At the DFT (PBEsol) level, NaSbV₄O₁₂ (P1̄, no. 2) ((001) biaxial strain, ε_∥ = +3%, ε_⊥ = 0) shows a mean electron mass of 3.04 electron masses.